Computed values

With PBE0, we obtain for DyVO4 in I41/amd a volume of the unit cell (24 atoms) of 317.5 Å³ and a volume per atom of 13.23 Å³. Calculations on tetragonal CsOs2B2 in I4/mmm with r2SCAN+rVV10 yield a unit cell volume (Z = 2) of 205.7 Å³. Calculations on monoclinic AgGa2ZrO6 in P21/c with r2SCAN yield a cell volume (Z = 2) of 251.4 Å³. With r2SCAN, we obtain for Ti2Ag in I4/mmm a unit-cell volume (6 atoms) of 102.5 Å³. Calculations on monoclinic AgNi3Fe2O4(BO3)2 in P21/c with r2SCAN+U yield a volume of the unit cell of 355.7 Å³ and a number of atoms in the cell of 36. With r2SCAN, we obtain for monoclinic ordered CuAlTe0.5S1.5 in C2 a volume of the unit cell of 325.0 Å³ and a number of atoms in the cell of 16. With r2SCAN+rVV10, we obtain for trigonal PbMgSb2I4 in P3m1 a unit cell volume (Z = 1) of 298.5 Å³. Calculations on monoclinic Fe2Co7Pt3 in Cm with r2SCAN (remark: doubtful: it relaxed to a cell whose proportions differ from the given one's by over 8%) yield a cell volume V of 296.3 Å³, a number of formula units Z of 2 and a volume per atom of 12.35 Å³. Calculations on Ca2Pd2Li in Immm with PBEsol yield a unit cell volume of 208.5 Å³ and a number of atoms in the cell of 10. Calculations on rhombohedral Mg3Rh3In in R-3m with LDA yield a unit cell volume (hexagonal axes, 21 atoms) of 346.1 Å³. Calculations on tetragonal Ta2VFe in P4/mmm with PBEsol yield a cell volume V (Z = 1) of 57.93 Å³ and a volume per atom of 14.48 Å³. With r2SCAN, we obtain for Ni in Fm-3m a cell volume V of 42.08 Å³ and a number of atoms in the cell of 4. With PET-OMat-S (machine-learned potential), we obtain for In2GaAlSb4 in P1 a unit cell volume of 530.8 Å³, a number of atoms in the cell of 16 and a volume per atom of 33.18 Å³. Calculations on zinc-blende Sn0.5Ge0.5 with GFN1-xTB (tight binding) yield a unit cell volume of 226.2 Å³, a number of atoms in the cell of 8 and a volume per atom of 28.27 Å³. Calculations on Sr3Ni in P6322 with SevenNet-l3i5 (machine-learned potential) yield a cell volume V of 332.1 Å³, a number of atoms in the cell of 8 and a volume per atom of 41.51 Å³. Calculations on beta-stannous fluoride with r2SCAN yield a conventional cell volume (Z = 4) of 219.1 Å³. Calculations on L10 titanium aluminide with MACE-MPA-0 (machine-learned potential) yield a unit-cell volume of 32.30 Å³ and a number of atoms in the cell of 2. With PBEsol, we obtain for monoclinic Mg4Pt3AuAl2 in C2 a unit cell volume (Z = 2) of 350.7 Å³. With PBE, we obtain for Dy3Fe12Pd8Si6 in Fm-3m a volume of the unit cell of 1709 Å³ and a number of atoms in the cell of 116. With vdW-DF-cx, we obtain for PbWSe4 in P2/m a volume of the unit cell of 147.8 Å³ and a number of formula units Z of 1. With PBEsol, we obtain for tetragonal Zn4CdIn3Ga4 in I4mm a unit cell volume (24 atoms) of 454.7 Å³ and a volume per atom of 18.95 Å³. With r2SCAN+rVV10, we obtain for orthorhombic Sr2SnS4 in Ama2 a cell volume V (28 atoms) of 748.4 Å³ and a volume per atom of 26.73 Å³. With PBE, we obtain for tetragonal YB2 (yttrium diboride) in I4/mmm a unit cell volume of 93.41 Å³ and a number of formula units Z of 2. With r2SCAN+rVV10, we obtain for orthorhombic NbO2Br (niobium dioxide bromide) in Pbcm a volume of the unit cell (Z = 4) of 277.1 Å³.